1. Cd$_5$Ni$_2$O$_8$ in Immm: r2SCAN meta-GGA unit cell volume (30 atoms) 375.6 Å³, volume per atom 12.52 Å³
2. LaRh2Si2N in I4/mmm: vdW-DF3-opt1 unit cell volume 189.6 Å³, number of atoms in the cell 12
3. Mo$_3$W$_5$Cr in Imm2: PET-OMat-S (machine-learned potential) unit cell volume 280.2 Å³, number of formula units Z 2
4. Pd4B in P4122: r2SCAN meta-GGA unit cell volume (Z = 4) 272.4 Å³, volume per atom 13.62 Å³
5. CuSn$_2$O$_3$ in P4mm: rev-vdW-DF2 unit cell volume 195.2 Å³, number of atoms in the cell 12
6. InP in R-3m: PBE+D3(BJ) unit cell volume (hexagonal axes) 308.9 Å³, number of atoms in the cell 12
7. Ga$_2$S$_3$ in P321: vdW-DF3-opt2 unit cell volume 1475 Å³, number of formula units Z 14
8. ZrPdSn in P6$_3$/mmc: GGA-PBEsol unit cell volume (6 atoms) 112.5 Å³
9. FeNi$_{12}$Ag$_3$ in P4/mmm: GGA-PBEsol unit cell volume (Z = 1) 185.2 Å³
10. TiNi$_2$Si$_2$ in P4/nmm: GGA-PBEsol unit cell volume (Z = 2) 126.4 Å³, volume per atom 12.64 Å³
11. WFeP$_8$ in P-31c: GGA-PBE unit cell volume (20 atoms) 290.2 Å³
12. KIn6 in Pm-3m: HSE06 hybrid DFT unit cell volume (Z = 1) 327.9 Å³